DFT results

compound & space group & functional & ρ_calc [g cm⁻³] & E_hull (compound itself excluded from the hull) [meV per atom] & E_coh [eV per atom] & D(EF) [per eV per atom] \\
\hline
Sc2O & Fd-3m & DFT (r2SCAN) & 3.78 & 83 & 5.69 & 0.55 \\